HgZnS2 (Pmc21) | hybrid DFT (HSE06) | calculated band gap: 1.64 eV
Gd3Co7B2 (#166) | DFT (r2SCAN) | largest atomic moment: 7.31 μB | magnetisation: 1.21 T | size of the spin polarisation at Fermi level: 64 % | lead of parallel spins over the best other order: -54 meV per magnetic atom
MgCdZnP2 (P3m1) | r2SCAN, of the electrons alone, at long wavelengths | refractive index: 3.205 | birefringence: 0.175
GaS (#166), nanosheet, thickness 1 layer | PBE+D3(BJ) | cleavage energy: 0.29 J/m²
O3-NaRhO2, (0001) plane strained biaxially by -4.5% | DFT (PBEsol) | energy relative to the unstrained cell: 43.37 meV/atom | mean in-plane stress, positive in tension: -14.34 GPa
CsSr4Pt2Ag2 (#71) | DFT (PBE) | net moment: 0.00 μB per atom
TlLaP2Se6 (P21/c) | r2SCAN+rVV10 | net moment: 0.00 μB per atom
WTe2 (#31), nanosheet, number of layers: 2 | r2SCAN+D3(BJ) | cleavage energy: 0.43 J/m²
TaMo3N4 (#187) | DFT (PBEsol) | volume: 10.0 Å³ per atom
ZrTiRh (#107) | r2SCAN+rVV10 | mean absorption of a small sphere in water from 700 to 1350 nm: 3.9 μm² per μm³ | mean absorption of a small sphere in water from 400 to 700 nm: 12.3 μm² per μm³
Li2BO2F (#26) | hybrid DFT (HSE06) | calculated least direct gap: 7.46 eV
MoCu (#123) | DFT (PBEsol) | lowest optical phonon at the zone centre (negative if imaginary): 166.5 cm⁻¹